Simulation summary

| compound | space group | functional | 5p-projected electron count per In site in the occupied bands | occupied In 5p band center relative to the Fermi level [eV] |
|---|---|---|---|---|
| AgHfIn₂ | No. 123 | r²SCAN | 2.3 | -3.39 |